Compound & Symmetry & Functional & net magnetization [μB/atom] \\
\hline
FeWSi & #216 & r²SCAN & 0.00 \\
Pt4Zr3Sb4 & #215 & r²SCAN & 0.00 \\